When CuAgHgSnSe4 in I-4 is calculated with SG4, the unit-cell volume is 410.6 Å³ and the number of atoms in the cell is 16.
When Ba$_2$PtSi (barium platinum silicide) in R3m is calculated with PET-OMAD-S (machine-learned potential), the unit-cell volume (hexagonal axes) is 437.5 Å³ and the number of atoms in the cell is 12.
When Cs$_2$GeBr$_5$F in I4mm is calculated with r²SCAN+rVV10, the unit-cell volume (18 atoms) is 583.9 Å³.
We ran MACE-MPA-0+D3(BJ) (machine-learned potential) on CaSr$_3$S$_2$O$_2$ in Cmmm and found that its unit-cell volume is 344.4 Å³ and its number of formula units Z is 2.
We ran r²SCAN on Cr$_8$InCu$_2$GdS$_{16}$ in R3m and found that its unit-cell volume (hexagonal axes, 84 atoms) is 1574 Å³.
We ran MACE-MPA-0 (machine-learned potential) on In$_2$NSb in P-4m2 (remark: doubtful: it relaxed to a cell whose proportions differ from the given one's by over 8%) and found that its unit-cell volume is 96.65 Å³, its number of atoms in the cell is 4 and its volume per atom is 24.16 Å³.
When TiWC2 in R-3m is calculated with PBE, the unit-cell volume (hexagonal axes) is 247.8 Å³ and the number of atoms in the cell is 24.
We ran PET-OMat-S (machine-learned potential) on AuFeV$_2$O$_7$ (gold iron vanadium oxide) in C2 and found that its unit-cell volume (Z = 2) is 298.2 Å³ and its volume per atom is 13.55 Å³.
We ran vdW-DF-cx on intermetallic AuNi$_2$In in F222 and found that its unit-cell volume (Z = 4) is 230.0 Å³ and its volume per atom is 14.38 Å³.
We ran r²SCAN on intermetallic ScZrFe$_4$ in F-43m and found that its unit-cell volume is 353.5 Å³ and its number of atoms in the cell is 24.
When Al$_2$MgCa$_4$Si$_3$O$_{14}$ in P1 is calculated with r²SCAN, the unit-cell volume (Z = 1) is 302.4 Å³.
We ran MEAM (force field) on intermetallic Fe$_5$Ni in Cmmm and found that its unit-cell volume (Z = 2) is 140.4 Å³ and its volume per atom is 11.70 Å³.
We ran r²SCAN on Ba$_2$BiAlO$_6$ (barium bismuth aluminum oxide) in Fm-3m and found that its unit-cell volume is 536.8 Å³, its number of atoms in the cell is 40 and its volume per atom is 13.42 Å³.
When TlPbAcCl$_6$ (thallium lead actinium chloride) in Imm2 is calculated with r²SCAN+rVV10, the unit-cell volume is 538.4 Å³ and the number of atoms in the cell is 18.
When K3NaN4Cl2 in Cm is calculated with PET-MAD-S 1.6 (machine-learned potential), the unit-cell volume is 436.5 Å³ and the number of formula units Z is 2.
We ran CHGNet 0.3.0 (machine-learned potential) on HfTaCN in R3m and found that its unit-cell volume (hexagonal axes, 12 atoms) is 138.4 Å³.
We ran MACE-MPA-0 (machine-learned potential) on MgCdSn2O6 in R3 and found that its unit-cell volume (hexagonal axes) is 375.3 Å³ and its number of atoms in the cell is 30.
When Rb2(H6TeO6)(SO4) in P21/c is calculated with r²SCAN, the unit-cell volume is 991.2 Å³ and the number of formula units Z is 4.
We ran r²SCAN on GaInNAs in P3m1 and found that its unit-cell volume (4 atoms) is 75.92 Å³.
We ran r²SCAN on intermetallic NbNi$_3$ in Pm-3n and found that its unit-cell volume is 98.33 Å³ and its number of formula units Z is 2.
We ran PBEsol on NbPd$_7$Zn$_7$KF$_{48}$ in P1 and found that its unit-cell volume is 822.4 Å³ and its number of formula units Z is 1.
We ran rigid-ion Morse (force field) on GeSi$_2$O$_6$ in C2 and found that its unit-cell volume (18 atoms) is 247.3 Å³.
We ran PBE+U on NiF$_3$ (nickel fluoride) in R-3 and found that its unit-cell volume (hexagonal axes) is 281.3 Å³, its number of atoms in the cell is 24 and its volume per atom is 11.72 Å³.
We ran r²SCAN on LaScPd$_{10}$Ge$_4$ (lanthanum scandium palladium germanide) in C2/m and found that its unit-cell volume (Z = 2) is 547.6 Å³ and its volume per atom is 17.11 Å³.